Simulation summary

zirconium titanium germanide ZrTi6Ge4 (space group R-3m) | r2SCAN | Ge 4p electron count per atom (filled states) 3.2 | mean energy of the filled germanium 4p states measured from the Fermi level -2.99 eV
strontium rhodium gold carbide Sr2RhAuC (space group P4/mmm) | r2SCAN | Rh 4d electron count per atom (filled states) 8.3 | mean energy of the filled rhodium 4d states measured from the Fermi level -2.44 eV | Au 5d electron count per atom (filled states) 9.9 | mean energy of the filled gold 5d states measured from the Fermi level -4.29 eV | C 2p electron count per atom (filled states) 3.5 | mean energy of the filled carbon 2p states measured from the Fermi level -2.72 eV
AgTeO4 (space group P2/m) | r²SCAN+rVV10 | Ag 4d electron count per atom (filled states) 9.3 | centre of gravity of the occupied Ag 4d states with respect to the top of the valence band -2.99 eV | Te 5s electron count per atom (filled states) 0.8 | centre of gravity of the occupied Te 5s states with respect to the top of the valence band -10.81 eV | Te 5p electron count per atom (filled states) 1.3 | centre of gravity of the occupied Te 5p states with respect to the top of the valence band -6.46 eV
Rh-Zn-Ga compound RhZn4Ga (space group C2/c) | r2SCAN | Ga 4p electron count per atom (filled states) 3.1 | mean energy of the filled gallium 4p states measured from the Fermi level -4.19 eV
Sr-Pd-Zn compound SrPd8Zn4 (space group I4/mmm) | r2SCAN | Pd 4d electron count per atom (filled states) 9.5 | mean energy of the filled palladium 4d states measured from the Fermi level -2.61 eV | Zn 3d electron count per atom (filled states) 10 | mean energy of the filled zinc 3d states measured from the Fermi level -7.24 eV
silver zinc scandium fluoride Ag2ZnScF7 (space group Imm2) | r2SCAN | F 2p electron count per atom (filled states) 5.7 | centre of gravity of the occupied F 2p states with respect to the top of the valence band -4.05 eV
thallium ruthenium oxide Tl6RuO6 (space group R-3) | r2SCAN | Tl 6s electron count per atom (filled states) 1.6 | mean energy of the filled thallium 6s states measured from the Fermi level -4.36 eV | Tl 6p electron count per atom (filled states) 0.8 | mean energy of the filled thallium 6p states measured from the Fermi level -3.82 eV | Ru 4d electron count per atom (filled states) 5.6 | mean energy of the filled ruthenium 4d states measured from the Fermi level -4.37 eV
In-Ga compound In6Ga7 (space group R-3m) | r2SCAN | In 5s electron count per atom (filled states) 1.3 | mean energy of the filled indium 5s states measured from the Fermi level -4.25 eV | In 5p electron count per atom (filled states) 1.6 | mean energy of the filled indium 5p states measured from the Fermi level -3.90 eV | Ga 4s electron count per atom (filled states) 1.3 | mean energy of the filled gallium 4s states measured from the Fermi level -5.22 eV